Computed values

compound, symmetry, case, functional, result
ZrHfAsI2, P3m1, "wavelength: 633, thickness: 10", r²SCAN, C*ab 5; solar absorptance of a flat surface 61 %; luminous transmittance T_lum at a film thickness of 10 nm 54 %; bandwidth of hyperbolic dispersion 0.48 eV
SrZn2N2, P-3m1, -, r²SCAN, density 6.10 g/cc; formation energy with respect to competing phases -6 meV/atom; E_coh 3.29 eV atom⁻¹